Calculated properties

Task: estimate the DFT (r2SCAN) result for PdHg2 [P4/mmm].
Answer: volumetric mass density 12.61 g/cm3, energy above the convex hull of competing phases -8 meV/atom, E_coh 1.86 eV/atom and electronic DOS g(EF) 0.39 per eV per atom